Computed values

We ran r2SCAN on CaCu4P2 (P42/mnm) and found that its volume of the unit cell is 198.4 Å³ and its number of atoms in the cell is 14.
When Ta3C (R-3m) is calculated with r2SCAN, the unit cell volume (hexagonal axes) is 180.7 Å³ and the number of atoms in the cell is 12.